{"compound": "Al6C3N2", "space_group": "R-3m, No. 166", "system": "Si_N", "method": "r2SCAN with HSE06 band edges", "acceptor ionization energy (0/−1) [eV]": 0.16, "(0/−1) thermodynamic transition level below the conduction band edge [eV]": 0.25}
{"compound": "Rb4Pu3HfSe8", "space_group": "R-3m", "method": "r2SCAN+rVV10", "mean Bader effective charge QB of Rb [e]": 0.78, "mean Bader effective charge QB of Pu [e]": 1.65, "mean Bader effective charge QB of Hf [e]": 2.11, "mean Bader effective charge QB of Se [e]": -1.27}